Simulation summary

r²SCAN gives tetragonal ordered Cd0.6Hg0.4Te (I-4m2, no. 119) a cell volume of 707.0 Å³ and a number of atoms in the cell of 20.

GGA-PBEsol predicts that rhombohedral ordered Cd0.875Hg0.125S0.875Se0.125 (R3m, no. 160) has a cell volume V (hexagonal axes) of 1215 Å³ and a number of atoms in the cell of 48.

r²SCAN predicts that monoclinic Ca3Pd2Ga4 (C2/m, no. 12) has a unit cell volume of 387.5 Å³ and a number of atoms in the cell of 18.

r²SCAN gives monoclinic TlLaSi2O6 (C2/c, no. 15) a unit-cell volume of 587.2 Å³, a number of formula units Z of 4 and a volume per atom of 14.68 Å³.

r²SCAN gives cubic CaSi23 (Pm-3n, no. 223) a cell volume V (48 atoms) of 1057 Å³.

r²SCAN gives La3Pt8Bi (R3m) a unit cell volume (hexagonal axes) of 719.6 Å³, a number of atoms in the cell of 36 and a volume per atom of 19.99 Å³.

HSE gives orthorhombic YFe2Si2 (Fmmm, no. 69) a cell volume V (20 atoms) of 292.1 Å³.

r²SCAN gives PtTi3Te6 (R-3) a cell volume (hexagonal axes) of 753.0 Å³ and a number of atoms in the cell of 30.